formula; symmetry; method; remark; result
titanium tin platinum selenide TiSnPtSe6; P312; optB86b-vdW; -; cell volume (9 atoms) 215.5 Å³
intermetallic GaAu; P4/nmm; DFT-LDA; -; "cell volume 66.89 Å³; number of atoms in the cell 4"
Cd3Se2Te; P2/m; PET-OMAD-S (machine-learned potential); -; cell volume (12 atoms) 287.6 Å³
rubidium uranium neptunium nitride Rb2UNpN4; P2/m; DFT (r2SCAN); -; "cell volume 145.4 Å³; number of formula units Z 1"
beryllium mercury zinc selenide Be2HgZn2Se5; R3m; DFT (PBEsol); -; "cell volume (hexagonal axes) 640.7 Å³; number of formula units Z 3; volume per atom 21.36 Å³"
niobium molybdenum nitride NbMoN2; P-6m2; PET-OMat-S (machine-learned potential); -; cell volume (Z = 1) 42.50 Å³
TcRb2Cl2I4; C2/m; DFT (r2SCAN); -; cell volume (18 atoms) 648.8 Å³
Fe5Ni; P-1; DFT (PBEsol); doubtful: it relaxed to a cell whose proportions differ from the given one's by over 8%; "cell volume 66.61 Å³; number of atoms in the cell 6"
intermetallic FeZn2; Pnma; DFT (PBEsol); -; cell volume (Z = 4) 150.5 Å³
TiWSeTe3; P3m1; rev-vdW-DF2; -; "cell volume 150.3 Å³; number of atoms in the cell 6; volume per atom 25.05 Å³"
LuSAt; Pmmn; r²SCAN+rVV10; -; "cell volume 201.3 Å³; number of atoms in the cell 6"
Zn3Cd3Se5Te; P3m1; DFT (r2SCAN); -; "cell volume 321.0 Å³; number of atoms in the cell 12; volume per atom 26.75 Å³"
YSc2As3; P4/mmm; DFT (r2SCAN); -; "cell volume 264.9 Å³; number of atoms in the cell 12"
PbMgSSe; Pmm2; DFT (PBEsol); -; "cell volume 99.66 Å³; number of formula units Z 1; volume per atom 24.91 Å³"
InS; C2/m; MACE-MPA-0+D3(BJ) (machine-learned potential); -; "cell volume 636.0 Å³; number of atoms in the cell 24"
yttrium palladium silicide YPdSi2; R-3m; DFT (PBEsol); -; cell volume (hexagonal axes, Z = 3) 211.5 Å³
LaP2O4I; P4/mmm; DFT (PBEsol); -; "cell volume 120.3 Å³; number of formula units Z 1"
magnesium silver aluminum selenide Mg2AgAlSe4; I-42m; DFT (PBEsol); -; "cell volume 401.6 Å³; number of formula units Z 2"
Ge4S6SeTe; R3m; DFT (r2SCAN); -; "cell volume (hexagonal axes) 765.9 Å³; number of formula units Z 3; volume per atom 21.28 Å³"
face-centered cubic Ni; -; DFT (PBEsol); -; cell volume (4 atoms) 41.50 Å³
Hf2TiSiO8; I-4m2; PET-OMAD-S (machine-learned potential); -; "cell volume 272.2 Å³; number of formula units Z 2"
intermetallic RhIrAl6; P-6m2; DFT (r2SCAN); -; "cell volume 121.9 Å³; number of atoms in the cell 8; volume per atom 15.24 Å³"
B5N4P; R3m; DFT (PBE); -; "cell volume (hexagonal axes) 209.3 Å³; number of formula units Z 3"
intermetallic LaTi2Zn; P4mm; N12; -; cell volume (4 atoms) 81.81 Å³
tin nitride Sn3N4; I-43d; PBE+D3(BJ); -; cell volume (Z = 4) 411.9 Å³
lead tin sulfide Pb2SnS3; Imm2; hybrid DFT (HSE06); -; "cell volume (12 atoms) 314.4 Å³; volume per atom 26.20 Å³"
fluorite CdF2; Fm-3m; DFT (r2SCAN); -; "cell volume (12 atoms) 157.8 Å³; volume per atom 13.15 Å³"
intermetallic TaPd; P4/mmm; DFT-LDA; -; "cell volume (2 atoms) 30.79 Å³; volume per atom 15.39 Å³"
intermetallic Lu5Pd2Cu; I4/mcm; DFT (r2SCAN); -; "cell volume 731.8 Å³; number of formula units Z 4; volume per atom 22.87 Å³"
intermetallic W2RuPt3Ni2; Fmmm; PET-OMat-S (machine-learned potential); -; "cell volume (32 atoms) 456.7 Å³; volume per atom 14.27 Å³"
Al2Ga2B3Sb7; I-4m2; r²SCAN+D3(BJ)-ATM; -; "cell volume 668.4 Å³; number of atoms in the cell 28"
sodium cobalt fluoride NaCoF3; Pnma; DFT (r2SCAN); -; "cell volume 231.8 Å³; number of formula units Z 4"